When hexagonal Cs2CO3 (cesium carbonate) in P63/mmc is calculated with r²SCAN, the mh* (ab plane) is 9.7 m_0 and the mh* along c is 24 m_0.